## MgZn2In2O6 (R3m)
MACE-MPA-0 (machine-learned potential) results
cell volume V (hexagonal axes, Z = 3): 437.0 Å³

## Ti2MoIn (Fm-3m)
r2SCAN results
cell volume V (16 atoms): 273.8 Å³
volume per atom: 17.11 Å³

## HfVN (P4/nmm)
r2SCAN results
volume of the conventional unit cell: 74.34 Å³
number of formula units Z: 2

## Mg2SrUO6 (R-3)
r2SCAN results
unit cell volume (hexagonal axes): 417.9 Å³
number of formula units Z: 3

## MgCdTe2 (P3m1)
PBE results
unit-cell volume: 141.7 Å³
number of formula units Z: 1

## RaCu2O4 (P4/mnc)
r²SCAN+U results
unit cell volume (Z = 2): 233.8 Å³

## BaCo2(AsO4)2 (R-3)
r2SCAN results
cell volume V (hexagonal axes): 509.3 Å³
number of atoms in the cell: 39

## C7H9LiO9S (P-1)
r²SCAN+rVV10 results
volume of the conventional unit cell: 508.7 Å³
number of atoms in the cell: 54
volume per atom: 9.420 Å³

## Z phase (CrTaN)
r2SCAN results
volume of the conventional unit cell: 66.66 Å³
number of atoms in the cell: 6

## GeClBr (Pmn21)
rVV10 results
volume of the unit cell (Z = 2): 172.6 Å³

## Ti3GaO (Cmcm)
r2SCAN results
conventional cell volume (20 atoms): 268.4 Å³

## MnPdTe (Pnma)
r2SCAN results
unit cell volume (Z = 4): 242.9 Å³

## WSeBr (F-43m)
r²SCAN+D4 results
volume of the unit cell (Z = 16): 1057 Å³

## stannite-type Cu2HgSnTe4
r²SCAN+rVV10 results
unit cell volume (Z = 2): 475.8 Å³
volume per atom: 29.74 Å³

## SnGe7Si4 (P1)
PET-MAD-S 1.6 (machine-learned potential) results
unit cell volume: 273.3 Å³
number of atoms in the cell: 12
volume per atom: 22.77 Å³

## FeCoNi3 (Cmcm)
EAM (force field) results
unit cell volume: 221.8 Å³
number of formula units Z: 4

## ordered AlAs0.875Sb0.125 (R3)
PBEsol results
cell volume V (hexagonal axes, 48 atoms): 1037 Å³

## MgZnCuInS4 (I-4)
MACE-MPA-0 (machine-learned potential) results
volume of the conventional unit cell: 349.2 Å³
number of formula units Z: 2

## MgHg2ZnSe4 (I-42m)
SCAN+rVV10 results
unit cell volume: 420.6 Å³
number of formula units Z: 2

## Ni4Cu4GaAl7 (P4mm)
r2SCAN results
cell volume V: 196.8 Å³
number of formula units Z: 1

## TaW2Mo (Pm)
HSE06 results
unit cell volume: 64.60 Å³
number of atoms in the cell: 4

## Fe3Co2Pt (P2/m)
PBE results
unit cell volume (6 atoms): 74.17 Å³
volume per atom: 12.36 Å³

## LaIrIn4 (Cmcm)
r2SCAN results
unit cell volume: 573.1 Å³
number of formula units Z: 4

## Ti6Se5O (P-62m)
MACE-MPA-0 (machine-learned potential) results
unit cell volume: 194.5 Å³
number of atoms in the cell: 12

## Ba4PdSe3 (P-6m2)
r²SCAN+rVV10 results
cell volume V (Z = 2): 565.4 Å³

## SrPb2Bi (P4/mmm)
HSE06 results
unit-cell volume (Z = 1): 127.2 Å³

## Heusler ZrCu2Al (Fm-3m)
PBEsol results
unit-cell volume: 235.5 Å³
number of formula units Z: 4

## ZrTi6Sn3Si (R3m)
PET-OMAD-S (machine-learned potential) results
unit cell volume (hexagonal axes, 33 atoms): 588.4 Å³

## SrZnO2 (Pnma)
PBEsol results
volume of the unit cell: 216.2 Å³
number of atoms in the cell: 16

## LaCu2 (P6/mmm)
PBEsol results
unit cell volume: 59.42 Å³
number of formula units Z: 1

## Fe2CoPd (P4/mmm)
PET-OMat-S (machine-learned potential) results
unit-cell volume: 50.71 Å³
number of formula units Z: 1
volume per atom: 12.68 Å³

## Ru2CoSn (Pm-3m)
PBEsol results
unit cell volume (Z = 4): 227.7 Å³
volume per atom: 14.23 Å³